Computed values

bixbyite In2O3 [Ia-3], Si on In's site next to Ti on In's site
functional: PBE0
pairing energy (isolated defects minus complex) for Si_In¹⁺ + Ti_In¹⁺ ⇌ (Si_In–Ti_In)²⁺: 0.15 eV

IGZO [P2/m], Si_Ga–F_i complex, atomically ordered alloy
functional: DFT-HSE06
remark: Si_Ga–F_i(0) can rearrange into a lower defect; Si_Ga–F_i can rearrange into a lower defect; F_i can rearrange into a lower defect
pairing energy (isolated defects minus complex) for EF = Ev + Eg/2: 0.36 eV
pairing energy (isolated defects minus complex) for n-type limit, EF = Ec: 0.36 eV
pairing energy (isolated defects minus complex) for neutral defects: 2.44 eV

4H-SiC [P63mc], interstitial C next to interstitial F
functional: DFT-HSE06
remark: the host may rearrange around C_i–F_i(0)
pairing energy (isolated defects minus complex) for neutral defects: 3.11 eV

calcium fluoride [Fm-3m], O_F–F_i complex
functional: DFT-HSE06
remark: O_F–F_i(+2) has rearranged away from the named sites; the host may rearrange around O_F(+2); the host may rearrange around F_i(+1)
pairing energy (isolated defects minus complex) for Fermi level at the host's own trapped hole's level: 0.98 eV

baddeleyite-type hafnium oxide, Ba_Hf–F_O complex
functional: PBE0
pairing energy (isolated defects minus complex) for Ba_Hf²⁻ + F_O¹⁺ ⇌ (Ba_Hf–F_O)¹⁻: 1.02 eV
pairing energy (isolated defects minus complex) for Ba_Hf²⁻ + F_O¹⁻ ⇌ (Ba_Hf–F_O)³⁻: 1.00 eV

rutile tin dioxide, N_O–Sb_Sn complex
functional: DFT-HSE06
remark: N_O–Sb_Sn(+6) may not be converged; the host may rearrange around N_O–Sb_Sn(+6); N_O(+5) can rearrange into a lower defect; N_O(+5) may not be converged; the host may rearrange around N_O(+5)
pairing energy (isolated defects minus complex) for N_O⁵⁺ + Sb_Sn¹⁺ ⇌ (N_O–Sb_Sn)⁶⁺: -0.68 eV

β-Ga2O3 [C2/m], C on O's site next to N on O's site
functional: DFT-HSE06
pairing energy (isolated defects minus complex) for C_O³⁺ + N_O⁰ ⇌ (C_O–N_O)³⁺: 2.87 eV
pairing energy (isolated defects minus complex) for C_O⁰ + N_O¹⁻ ⇌ (C_O–N_O)¹⁻: 1.85 eV

zinc blende indium phosphide, S_P–v_In complex
functional: DFT-HSE06
remark: S_P–v_In(+1) can rearrange into a lower defect; S_P–v_In can rearrange into a lower defect; v_In(0) can rearrange into a lower defect; the host may rearrange around v_In(0); v_In can rearrange into a lower defect
pairing energy (isolated defects minus complex) for p-type limit, EF = Ev: 0.41 eV

alpha-quartz silica [P3221], Mg_Si–F_i complex
functional: DFT-HSE06
remark: Mg_Si–F_i(-1) can rearrange into a lower defect; Mg_Si–F_i can rearrange into a lower defect; the host may rearrange around Mg_Si(0); F_i can rearrange into a lower defect
pairing energy (isolated defects minus complex) for Mg_Si⁰ + F_i¹⁻ ⇌ (Mg_Si–F_i)¹⁻: 1.58 eV

rhombohedral LaAlO3 [R-3c], Sr on La's site next to a vacancy of La
functional: DFT-HSE06
pairing energy (isolated defects minus complex) for Sr_La¹⁻ + v_La²⁻ ⇌ (Sr_La–v_La)³⁻: -0.20 eV
pairing energy (isolated defects minus complex) for Sr_La¹⁻ + v_La³⁻ ⇌ (Sr_La–v_La)⁴⁻: -0.37 eV

β-silicon nitride, B_Si–Hf_Si complex
functional: DFT-HSE06
pairing energy (isolated defects minus complex) for B_Si⁰ + Hf_Si⁰ ⇌ (B_Si–Hf_Si)⁰: 0.48 eV
pairing energy (isolated defects minus complex) for B_Si¹⁻ + Hf_Si⁰ ⇌ (B_Si–Hf_Si)¹⁻: 0.38 eV

monoclinic zirconia, N_O–H_i complex
functional: DFT-HSE06
remark: N_O–H_i(+6) may not be converged
pairing energy (isolated defects minus complex) for N_O⁵⁺ + H_i¹⁺ ⇌ (N_O–H_i)⁶⁺: -0.58 eV

diamond cubic silicon [Fd-3m], Pt_Si–H_i complex
functional: DFT-HSE06
pairing energy (isolated defects minus complex) for Pt_Si⁰ + H_i¹⁺ ⇌ (Pt_Si–H_i)¹⁺: 1.21 eV
pairing energy (isolated defects minus complex) for Pt_Si¹⁻ + H_i¹⁺ ⇌ (Pt_Si–H_i)⁰: 1.72 eV
pairing energy (isolated defects minus complex) for Pt_Si⁰ + H_i¹⁻ ⇌ (Pt_Si–H_i)¹⁻: 1.80 eV

zinc blende gallium arsenide, O_As–Se_As complex
functional: DFT-HSE06
remark: the host may rearrange around O_As–Se_As(0); the host may rearrange around O_As(-1)
pairing energy (isolated defects minus complex) for O_As¹⁻ + Se_As¹⁺ ⇌ (O_As–Se_As)⁰: 0.86 eV

anatase titanium dioxide [I41/amd], Mg_Ti–Y_Ti complex
functional: DFT-r2SCAN
remark: the host may rearrange around Mg_Ti–Y_Ti(+1); a lower state of Mg_Ti–Y_Ti(+1) may be missing; the host may rearrange around Y_Ti(+1)
pairing energy (isolated defects minus complex) for Mg_Ti⁰ + Y_Ti¹⁺ ⇌ (Mg_Ti–Y_Ti)¹⁺: 0.92 eV

wurtzite aluminum nitride [P63mc], Ca_Al–v_Al complex
functional: PBE0
remark: Ca_Al–v_Al(+2) can rearrange into a lower defect; the host may rearrange around Ca_Al–v_Al(+2); Ca_Al–v_Al can rearrange into a lower defect; v_Al can rearrange into a lower defect
pairing energy (isolated defects minus complex) for Ca_Al¹⁺ + v_Al¹⁺ ⇌ (Ca_Al–v_Al)²⁺: 2.06 eV

ordered Hf0.5Zr0.5O2 [Pc], Ta_Hf–Y_Zr complex, atomically ordered alloy
functional: DFT-r2SCAN
pairing energy (isolated defects minus complex) for Ta_Hf¹⁺ + Y_Zr⁰ ⇌ (Ta_Hf–Y_Zr)¹⁺: 0.14 eV
pairing energy (isolated defects minus complex) for Ta_Hf¹⁺ + Y_Zr¹⁻ ⇌ (Ta_Hf–Y_Zr)⁰: 0.25 eV
pairing energy (isolated defects minus complex) for Ta_Hf⁰ + Y_Zr¹⁻ ⇌ (Ta_Hf–Y_Zr)¹⁻: 0.13 eV

corundum (alumina), C_Al–Zr_Al complex
functional: DFT-HSE06
remark: C_Al–Zr_Al(0) has rearranged away from the named sites
pairing energy (isolated defects minus complex) for neutral defects: 3.14 eV

argutite (germanium dioxide), F_O–F_O complex
functional: DFT-HSE06
pairing energy (isolated defects minus complex) for p-type limit, EF = Ev: -0.25 eV
pairing energy (isolated defects minus complex) for EF = Ev + Eg/2: -0.25 eV
pairing energy (isolated defects minus complex) for n-type limit, EF = Ec: -0.25 eV
pairing energy (isolated defects minus complex) for neutral defects: -0.25 eV

boron nitride [F-43m], C_N–v_N complex
functional: DFT-HSE06
remark: C_N–v_N can rearrange into a lower defect; v_N can rearrange into a lower defect
pairing energy (isolated defects minus complex) for C_N⁰ + v_N²⁺ ⇌ (C_N–v_N)²⁺: 1.88 eV
pairing energy (isolated defects minus complex) for C_N⁰ + v_N¹⁺ ⇌ (C_N–v_N)¹⁺: 1.36 eV
pairing energy (isolated defects minus complex) for C_N¹⁻ + v_N¹⁺ ⇌ (C_N–v_N)⁰: 0.95 eV
pairing energy (isolated defects minus complex) for C_N¹⁻ + v_N⁰ ⇌ (C_N–v_N)¹⁻: 0.30 eV
pairing energy (isolated defects minus complex) for C_N¹⁻ + v_N¹⁻ ⇌ (C_N–v_N)²⁻: -0.30 eV